Computed values

| crystal | space group | functional | Abbe number | polarization-dependent absorption edge shift [eV] | IPA optical dielectric constant | theoretical maximum solar cell efficiency for a film 500 nm thick [%] | α at λ = 589 nm [per μm] |
|---|---|---|---|---|---|---|---|
| LaO5Tc | P4/nmm | r²SCAN with independent particles and HSE06's gap | 9.9 | 0.05 | 4.33 | 2.7 | 0.00 |